Simulation summary

Crystal  Space group  Method  Result
AgLi2I3  Cmc2_1  r2SCAN+rVV10  cell volume V (Z = 4) 786.0 Å³
InAl  P4/mmm  LDA  cell volume V 41.30 Å³; number of formula units Z 1
BiPt2Mg2Sb  I-42d  r2SCAN  cell volume V 520.1 Å³; number of atoms in the cell 24; volume per atom 21.67 Å³
WTiAgNaO6  R3  PBEsol  cell volume V (hexagonal axes) 340.2 Å³; number of formula units Z 3
InNaSe2  R-3m  HSEsol  cell volume V (hexagonal axes, Z = 3) 281.2 Å³; volume per atom 23.43 Å³
Bi6O8S  R-3  MACE-MPA-0 (machine-learned potential)  cell volume V (hexagonal axes) 813.7 Å³; number of atoms in the cell 45; volume per atom 18.08 Å³
In2Li  P-3m1  r2SCAN  cell volume V 68.34 Å³; number of formula units Z 1; volume per atom 22.78 Å³
CdBaOPo  P6_3mc  PBEsol+U  cell volume V 228.9 Å³; number of atoms in the cell 8
RuW2C  P6_3/mmc  r2SCAN  cell volume V 103.3 Å³; number of formula units Z 2
Pd7Sc  Fm-3m  r2SCAN  cell volume V (32 atoms) 488.3 Å³; volume per atom 15.26 Å³
ZrSrSb  I4/mmm  TM  cell volume V 347.0 Å³; number of formula units Z 4; volume per atom 28.92 Å³
GaCu6Sb  Pmm2  LDA  cell volume V 103.1 Å³; number of atoms in the cell 8; volume per atom 12.88 Å³
Ga2Y  Cmcm  BEEF-vdW  cell volume V 262.3 Å³; number of formula units Z 4
RuTiTe  F-43m  r2SCAN  cell volume V (12 atoms) 227.6 Å³
GaAlN2  Pmmn  PBEsol  cell volume V 70.85 Å³; number of formula units Z 2; volume per atom 8.856 Å³
CoVP  Pnma  r2SCAN  cell volume V 136.6 Å³; number of formula units Z 4; volume per atom 11.38 Å³
ZnMgO2  P-4m2  LDA  cell volume V 45.50 Å³; number of formula units Z 1
Mo8SnCa7Sr8Ba8O48  F-43m  r2SCAN  cell volume V 4576 Å³; number of formula units Z 4
Pd3RhNi  Cm  SevenNet-l3i5 (machine-learned potential)  cell volume V (Z = 2) 143.9 Å³; volume per atom 14.39 Å³
perovskite-type NbRbO3  Amm2  PET-OMat-S (machine-learned potential)  cell volume V 147.0 Å³; number of atoms in the cell 10; volume per atom 14.70 Å³
Y5Ge13  Cmme  r2SCAN  cell volume V 1502 Å³; number of atoms in the cell 72; volume per atom 20.86 Å³
Sr2ScO3  I4mm  r2SCAN  cell volume V (12 atoms) 213.0 Å³
hexagonal Li3P  P6_3/mmc  PET-OMAD-S (machine-learned potential)  cell volume V 114.6 Å³; number of formula units Z 2
BiSnAu2  P-3m1  BEEF-vdW  cell volume V (8 atoms) 210.0 Å³